Calculated properties

TaCoCu<sub>2</sub>Al<sub>4</sub> [No. 123]; MACE-MPA-0 (machine-learned potential) (remark: doubtful: it relaxed to a cell whose proportions differ from the given one's by over 8%); volume of the conventional unit cell: 110.4 Å³; number of formula units Z: 1
BaIrRhO<sub>6</sub> [No. 163]; PBEsol; cell volume (18 atoms): 263.9 Å³
PdAu [No. 166]; PET-OMat-S (machine-learned potential); unit-cell volume (hexagonal axes, 6 atoms): 99.46 Å³; volume per atom: 16.58 Å³
Li<sub>2</sub>HgSnS<sub>2</sub>Se<sub>2</sub> [No. 42]; revTPSS; unit cell volume (Z = 4): 789.4 Å³
NaGaSe2 [R-3m]; vdW-DF-C09; conventional cell volume (hexagonal axes, Z = 3): 262.5 Å³
MgZnTe<sub>2</sub> [No. 156]; r2SCAN; unit cell volume: 248.6 Å³; number of atoms in the cell: 8
WReSiB [No. 47]; r2SCAN; cell volume (Z = 4): 190.2 Å³
wurtzite InN; SevenNet-l3i5+D3(BJ) (machine-learned potential); unit cell volume: 63.15 Å³; number of atoms in the cell: 4
Au<sub>4</sub>Sb<sub>2</sub>Te<sub>3</sub> [No. 12]; r²SCAN+rVV10; conventional cell volume: 432.9 Å³; number of atoms in the cell: 18; volume per atom: 24.05 Å³
Y<sub>2</sub>CO [No. 166]; r2SCAN; volume of the conventional unit cell (hexagonal axes): 183.9 Å³; number of formula units Z: 3
NiAl<sub>3</sub>SiN<sub>5</sub> [No. 160]; r2SCAN; cell volume V (hexagonal axes, Z = 3): 320.1 Å³
ThOHBr [R-3m]; HSE06+D3(BJ); unit cell volume (hexagonal axes): 412.5 Å³; number of atoms in the cell: 24
MnB<sub>2</sub> [No. 166]; PET-OMat-S (machine-learned potential); unit cell volume (hexagonal axes): 137.6 Å³; number of formula units Z: 6; volume per atom: 7.645 Å³
rock-salt PbTe [Fm-3m]; PET-OMat-S (machine-learned potential); cell volume V: 283.9 Å³; number of atoms in the cell: 8
ZnCdAs<sub>2</sub>O<sub>7</sub> [No. 9]; PBEsol; unit cell volume (44 atoms): 563.0 Å³
SiHS [No. 148]; r2SCAN; unit cell volume (hexagonal axes, 54 atoms): 1373 Å³